Simulation summary

* Cs2WS4 in #62, (101) surface, Cs termination above 2 S and S, from the bulk band edges: HSE06 hybrid DFT surface electron affinity 2.56 eV
* ZrWSi in #62: DFT (PBEsol) V/N 16.5 Å3/atom
* BaPdSc2Se4 in Cmcm: r2SCAN meta-GGA electron effective mass 1.10 m₀
* CaCe3S4 in Cmmm: DFT (PBEsol) mass density 5.513 g/cm^3, average nearest-neighbor distance 2.796 Å, lattice constant a 7.970 Å, length of lattice vector b 11.24 Å, c-axis length 3.958 Å, mean interatomic distance between sulfur and its 6 nearest neighbouring atoms 2.809 Å
* Ti4N3 in #65: r2SCAN meta-GGA ε″ (interband, 0.5 eV) 45, ε″ (interband, 0.75 eV) 35, ε″ (interband, 1 eV) 31, ε″ (interband, 1.25 eV) 27, ε″ (interband, 1.5 eV) 28, ε″ (interband, 2 eV) 23
* amorphous B46H38N16 at 1.966 g/cm³: r²SCAN+rVV10 (remark: a learned potential made the glass; this method failed its lab check; its conductivities tend to be low) thermal conductivity at 100 K from Allen-Feldman theory 0.381 W/m·K, thermal conductivity at 150 K from Allen-Feldman theory 0.594 W/m·K, thermal conductivity at 200 K from Allen-Feldman theory 0.778 W/m·K, thermal conductivity at 250 K from Allen-Feldman theory 0.934 W/m·K, thermal conductivity at 400 K from Allen-Feldman theory 1.25 W/m·K, thermal conductivity at 500 K from Allen-Feldman theory 1.37 W/m·K
* MgLaSn in P4/nmm, (100) surface, 13.8 Å film: optB88-vdW E_vac − EF 3.12 eV
* BaMg2O3 in #71, substitutional Cr impurity at the Mg site (Cr_Mg): the study of a defect (r²SCAN, against HSE06's band edges) defect formation energy for a midgap Fermi level, minimized over the allowed atomic chemical potentials -0.12 eV
* Mg2CuZn2 in Pmmn: r2SCAN meta-GGA ħω_p (intraband, unscreened) 6.81 eV, lowest of the three principal unscreened plasma energies 5.94 eV, lowest bulk plasmon energy 12.12 eV, −ε1/ε2 at 633 nm 0.59, solar absorptance αs (opaque) 23 %, daylight transmittance of a 10 nm film 14 %
* Al2VCl8 in #15: r²SCAN+U+rVV10 average frequency weighted by the Al partial VDOS 361 1/cm, average frequency weighted by the V partial VDOS 201 1/cm, average frequency weighted by the Cl partial VDOS 184 1/cm
* Be2SnSiAs4 in I-4, +0.8% biaxial strain in the (110) plane: HSE06 hybrid DFT wavenumber of the lowest-lying optical phonon at the Brillouin zone centre (negative if imaginary) 101.8 1/cm
* β-Si3N4, C–vacancy complex (C_Si–V_Si): PBE0 (remark: C_Si–v_Si(+1) can rearrange into a lower defect; the host may rearrange around C_Si–v_Si(+1); C_Si–v_Si can rearrange into a lower defect) E(+/0) - E_VBM 1.24 eV